DFT results

compound, space group, functional, result
AlAu, "Pnma, no. 62", r²SCAN, interband contribution to ε_2 at 3 eV 16; interband contribution to ε_2 at 5 eV 4.8
SrCaRhGa, R3m, r²SCAN+rVV10, interband contribution to ε_2 at 0.5 eV 87; interband contribution to ε_2 at 0.75 eV 24; interband contribution to ε_2 at 1 eV 11; interband contribution to ε_2 at 1.25 eV 9.2; interband contribution to ε_2 at 1.5 eV 12; interband contribution to ε_2 at 2 eV 9.8
CaCo₂Ga₉, "P6/mmm, no. 191", r²SCAN, interband contribution to ε_2 at 3 eV 25; interband contribution to ε_2 at 5 eV 9.0
Au₆Mg, "P4/mmm, no. 123", r²SCAN, interband contribution to ε_2 at 0.5 eV 51; interband contribution to ε_2 at 0.75 eV 23; interband contribution to ε_2 at 1 eV 25; interband contribution to ε_2 at 1.25 eV 29; interband contribution to ε_2 at 1.5 eV 27; interband contribution to ε_2 at 2 eV 9.2
Ag₂CuZn₃, "C2/m, no. 12", r²SCAN, interband contribution to ε_2 at 3 eV 10; interband contribution to ε_2 at 5 eV 3.2
B-phase O₂V, -, r²SCAN+U, interband contribution to ε_2 at 3 eV 2.3; interband contribution to ε_2 at 5 eV 5.9
Ga₈Pt₂Rh, "C2/m, no. 12", r²SCAN, interband contribution to ε_2 at 3 eV 18; interband contribution to ε_2 at 5 eV 9.3
PdSnY₂, "Amm2, no. 38", r²SCAN, interband contribution to ε_2 at 3 eV 8.5; interband contribution to ε_2 at 5 eV 8.0